Simulation summary

r2SCAN+rVV10 run on antiperovskite Sr3PbO finished: cell volume V = 136.0 Å³, number of atoms in the cell = 5
HSE06 hybrid DFT run on Co1 Mo3 in Pm-3n, No. 223 (remark: doubtful) finished: cell volume V (8 atoms) = 116.4 Å³
r2SCAN meta-GGA run on Co4 Ge4 Sn2 Y1 in I-42m, No. 121 finished: cell volume V (22 atoms) = 357.3 Å³, volume per atom = 16.24 Å³
r2SCAN meta-GGA run on C15 ZrCo2 in Fd-3m finished: cell volume V = 335.0 Å³, number of formula units Z = 8
HSEsol run on I2 Na4 S1 in P-3m1, No. 164 finished: cell volume V (Z = 1) = 230.7 Å³
PBE+D2 run on zincblende InN finished: cell volume V (8 atoms) = 124.4 Å³
r2SCAN meta-GGA run on Fe1 H2 Ti2 in I4/mmm, No. 139 finished: cell volume V = 98.20 Å³, number of formula units Z = 2, volume per atom = 9.820 Å³
PET-OMat-S (machine-learned potential) run on N2 Sc1 Y1 in P4/mmm, No. 123 finished: cell volume V = 52.93 Å³, number of atoms in the cell = 4
r2SCAN meta-GGA run on Al1 C2 K1 O2 Zr4 in P63/mmc, No. 194 finished: cell volume V (Z = 2) = 304.4 Å³, volume per atom = 15.22 Å³
HSE06 hybrid DFT run on Au1 Fe2 Zr3 in P4/mmm, No. 123 finished: cell volume V = 102.7 Å³, number of atoms in the cell = 6, volume per atom = 17.12 Å³
HSE06 hybrid DFT run on NiAs-type TiSb in P63/mmc, No. 194 finished: cell volume V (4 atoms) = 86.40 Å³
r2SCAN meta-GGA run on F6 Li1 Mn1 V1 in P42nm, No. 102 finished: cell volume V (Z = 2) = 206.2 Å³
r2SCAN meta-GGA run on O12 S3 Y2 in C222, No. 21 finished: cell volume V = 499.5 Å³, number of atoms in the cell = 34, volume per atom = 14.69 Å³
r2SCAN meta-GGA run on Li2 O7 W2 in P-1, No. 2 finished: cell volume V = 271.9 Å³, number of formula units Z = 2
GGA-PBE run on TaMoN2 in P-3m1 finished: cell volume V = 42.03 Å³, number of atoms in the cell = 4
rVV10 run on Bi1 In1 Se2 in R3m, No. 160 finished: cell volume V (hexagonal axes) = 367.5 Å³, number of formula units Z = 3, volume per atom = 30.62 Å³
r2SCAN meta-GGA run on B2 NiGa in Pm-3m finished: cell volume V = 23.89 Å³, number of formula units Z = 1
r2SCAN meta-GGA run on CsNa2Bi in R-3m finished: cell volume V (hexagonal axes) = 493.3 Å³, number of atoms in the cell = 12
GGA-PBEsol run on ZnHg3Te4 in P-43m finished: cell volume V (8 atoms) = 262.5 Å³
PET-MAD-S 1.6+D3(BJ) (machine-learned potential) run on Al1 Ga1 P2 in Pmc21, No. 26 finished: cell volume V = 161.2 Å³, number of formula units Z = 2
SevenNet-0 (machine-learned potential) run on Fe2 Ni2 Pd1 Pt3 in Pmm2, No. 25 finished: cell volume V (Z = 1) = 108.6 Å³
MACE-MPA-0 (machine-learned potential) run on Li1 Na1 Ni4 O6 in P-3m1, No. 164 finished: cell volume V (12 atoms) = 115.5 Å³
GGA-PBEsol run on In4LaY in F-43m finished: cell volume V = 609.1 Å³, number of atoms in the cell = 24
r2SCAN+rVV10 run on C2H10N2OS3W in P21/c, No. 14 finished: cell volume V (76 atoms) = 861.1 Å³, volume per atom = 11.33 Å³